Computed values

Na2GeOSe2 in Cmc21 | DFT (r2SCAN) | m_e* along a: 0.32 m_0 | effective electron mass in the c direction: 0.38 m_0 | conduction-band effective mass along b: 0.46 m_0
beryllium monoxide in Pm-3n | r²SCAN + spin-orbit coupling | spin-orbit split-off energy: 0.014 eV | energy separation of the spin-split valence bands: 0.00 meV | VB spin-splitting coefficient α: 0.00 eV Å | SOC-induced conduction-band spin splitting: 0.00 meV | k-linear conduction-band spin-splitting coefficient: 0.00 eV Å
MgHg3S4 in P-43m, F on S's site | hybrid DFT (HSE06) | charge-state transition level (+1/0) referenced to the VBM: 1.37 eV | charge-state transition level (+1/0) under the CBM: 0.00 eV
Mg4Pd3 in R-3 | DFT (r2SCAN) | Fermi-level density of states: 0.31 per eV per atom
MnTi2Te6 in C2/m | r²SCAN+rVV10 | net magnetization: 0.39 Bohr magnetons per atom
ScAgGa in P63/mmc, hafnium atom occupying a scandium lattice site, substitution level 1/12 | DFT (r2SCAN) | electronic DOS in a window of about ±0.4 eV centered on the Fermi energy: 0.563 states/eV per atom
P2S7 in P21/c, interstitial hydrogen atom, under the most favorable growth conditions for the defect | r²SCAN+rVV10 with HSE06 band edges | formation energy for E_F in the middle of the band gap: 1.26 eV
Hf2Pt3Ag in P4mm | DFT (r2SCAN) | plasma frequency ω_p: 4.67 eV | root-mean-square Fermi velocity: 7.19 ×10⁵ m/s | figure of merit ρ_0λ: 16.9 ×10⁻¹⁶ Ω m² | lowest free-carrier plasma energy: 4.00 eV | max. plasma freq.: 4.97 eV | product of resistivity and electron mean free path along the most favourable axis: 14.6 ×10⁻¹⁶ Ω m²
Nd5Ni6In11 in Cmmm | DFT (r2SCAN) (remark: metallic, and in good metals electrons carry most of the heat) | B/G: 1.92 | speed of longitudinal sound waves: 4.16 km s⁻¹ | transverse speed of sound: 2.31 km s⁻¹ | mean sound velocity v_m: 2.57 km s⁻¹ | Debye temperature (Θ_D): 276 K | glass limit of κ_lat: 0.64 W/m-K
Ca5Ge3O11(001) surface in P-1, 2 O termination above Ca, a half-occupied layer of Ca and Ge, from the bulk band edges | DFT (r2SCAN) | surface IP: 5.43 eV
Sc2SbTe in R-3m | r²SCAN+rVV10 | ⟨V_Bader⟩(Sc): 12.3 Å^3 | ⟨V_Bader⟩(Sb): 37.9 Å^3 | ⟨V_Bader⟩(Te): 38.3 Å^3
KNaMg3O4 in P-1 | DFT (r2SCAN) | net magnetization: 0.00 Bohr magnetons per atom
Ca4Pt2N in I4/mmm | DFT (r2SCAN) | calcium 3d density of states at the Fermi energy per eV per calcium atom: 0.32 | platinum 5d density of states at the Fermi energy per eV per platinum atom: 0.091 | nitrogen 2p density of states at the Fermi energy per eV per nitrogen atom: 0.22
Ir (001) coating on MoO3 (100) | r²SCAN+rVV10 | metal–substrate distance: 1.87 Å
Tl3Ce2NpS6 in C2/m | r²SCAN+rVV10 | cohesive energy E_c: 4.88 eV/atom | ρ_calc: 6.59 g/cm3 | ΔH_f (incl. SOC): -1.561 eV/atom
Sc4CS in C2/m | DFT (r2SCAN) | net magnetization: 0.00 Bohr magnetons per atom
tantalum(IV) carbide(10-12) surface in P63/mmc | DFT (r2SCAN) | surface energy γ: 2.58 J m⁻² [measured: TaC (phase not stated): mean surface energy 1.29 J/m² (1373 K)]
Cd2Sn2Sb3As in C2 | HSE06 + spin-orbit coupling | intrinsic conductivity per unit relaxation time (σ/τ) along the best-conducting principal axis at T = 300 K: 0.26 ×10¹⁸ per Ω m s | intrinsic conductivity per unit relaxation time (σ/τ) along the best-conducting principal axis at T = 600 K: 0.91 ×10¹⁸ per Ω m s | intrinsic conductivity per unit relaxation time (σ/τ) along the best-conducting principal axis at T = 900 K: 1.8 ×10¹⁸ per Ω m s | intrinsic conductivity per relaxation time σ/τ at 300 K along the second most conductive axis: 0.18 ×10¹⁸ per Ω m s | intrinsic conductivity per relaxation time σ/τ at 600 K along the second most conductive axis: 0.66 ×10¹⁸ per Ω m s | intrinsic conductivity per relaxation time σ/τ at 900 K along the second most conductive axis: 1.4 ×10¹⁸ per Ω m s
BiAuO2 in Pnma | DFT (r2SCAN) | cell volume per atom: 16.9 Å³ per atom
BaIn2Se2S2 in Cccm, at 600 K | r²SCAN+rVV10 | a-axis lattice thermal conductivity: 1.7 W/m-K | b-axis lattice thermal conductivity: 1.0 W/m-K | lattice thermal conductivity along the c axis: 1.0 W/m-K
ReP3 in Pnma | r²SCAN + spin-orbit coupling | r2SCAN E_g w/ SOC: 0.11 eV
Ca3Ni3Zn in Cmcm | DFT (r2SCAN) | heat of formation: -0.17 eV/atom
tetragonal AlInAs2 (112) [zincblende (110)]/tetragonal ZnSnAs2 (110) heterojunction, coincidence cell 2 | r²SCAN+rVV10 (remark: not checked against measurements) | valence band offset E_v(AlInAs2) − E_v(ZnSnAs2): -0.27 eV | conduction band offset E_c(AlInAs2) − E_c(ZnSnAs2): 0.58 eV
Li2V18O39 in C2/m | r²SCAN+U | transport spin polarization: 100 %